Computed values

Q: What does PBEsol0 give for HfSr₄O₆ (R3̄c)?
A: The computed maximum bandgap in the neighbourhood of the Fermi energy is 5.981 eV and the computed electronic gap between occupied and empty levels is 5.981 eV.

Q: What does LDA (VWN) give for Fe6ZnGe (P4/mmm)?
A: The computed bandgap energy is 0.00 eV.

Task: estimate the r2SCAN+rVV10 and r2SCAN result for Ba2Mg2P3 (C2/m).
Answer: electron Fröhlich coupling constant 1.16, conduction-band polaron binding energy 36 meV, m*_pol (electron) 0.79 m_e, hole–LO-phonon Fröhlich coupling α_h 1.32, hole-polaron binding energy E_b 41 meV and polaron mass for holes 1.0 m_e

Q: What does r2SCAN0 give for TlRbCs₂Cl₄ (I4/mmm)?
A: The computed bandgap energy is 5.95 eV.

Task: estimate the r2SCAN+rVV10 and r2SCAN result for BiInSe3 (Cmc21).
Answer: strongest IR peak position 140 1/cm, integrated intensity of the strongest infrared absorption band 298 km/mol, ΣI_IR 1434 km/mol and ω_LO,max 203 1/cm

Q: What does r2SCAN+rVV10 with HSE06 band edges give for an O vacancy defect in anti-CdCl2-type cesium oxide (remark: further charges may be stable)?
A: The E_ZPL (hole capture, initial charge +1) is 1.20 eV, the reorganisation energy λ for hole capture by a centre of charge +1 is 0.32 eV, the ⟨ħω⟩ (h⁺ capture, initial q = +1) is 28 meV, the lower limit on the Huang–Rhys factor for hole capture by a center of charge +1 is 11.5, the classical hole capture barrier from the configuration coordinate diagram (initial charge +1) is 0.62 eV and the peak emission energy E_em for hole capture at charge +1 (if radiative) is 0.89 eV.

Q: What does r2SCAN meta-GGA give for PtCd₂O₄ (Pbam)?
A: The heat of formation is -1.06 eV per atom.

Q: What does r2SCAN+rVV10 give for Bi₅SnAu₄ (C2/m)?
A: The volume per atom is 27.1 Å³ per atom.

Q: What does r2SCAN meta-GGA give for amorphous Fe₆₇B₂₅Hf₈ (remark: a learned potential made the glass)?
A: The isochoric specific heat capacity from harmonic phonons at 500 K is 0.426 kJ/(kg K) and the isochoric specific heat capacity from harmonic phonons at 600 K is 0.434 kJ/(kg K).

Task: estimate the r2SCAN+rVV10 result for PdK₂CsO₂ (Pnnm).
Answer: abs(C_Q) for K 5.70 MHz, maximum potassium nuclear quadrupole resonance (NQR) frequency 2.86 MHz, zz component of the O electric-field-gradient tensor in its principal axis system -8.25 ×10²¹ V/m², O-site field-gradient asymmetry parameter 0.39, abs(C_Q) for O 5.10 MHz and maximum oxygen nuclear quadrupole resonance (NQR) frequency 1.49 MHz

Task: estimate the r2SCAN+rVV10 result for NiAsTe₄ (P2/m).
Answer: n(Ni 3d) per atom summed over filled states 8.8, centroid of the occupied Ni 3d PDOS (E_F = 0) -2.54 eV, n(As 4s) per atom summed over filled states 1.8, centroid of the occupied As 4s PDOS (E_F = 0) -11.01 eV, n(As 4p) per atom summed over filled states 3.1 and centroid of the occupied As 4p PDOS (E_F = 0) -4.47 eV

Q: What does HSE06 with spin–orbit coupling give for holes in perovskite KZnF3 (Pm-3m)?
A: The Seebeck coefficient (1e+18 cm⁻³ doping, 300 K) is 718 uV/K, the Seebeck coefficient (1e+19 cm⁻³ doping, 300 K) is 520 uV/K, the Seebeck coefficient (1e+20 cm⁻³ doping, 300 K) is 321 uV/K and the Seebeck coefficient (1e+21 cm⁻³ doping, 300 K) is 125 uV/K.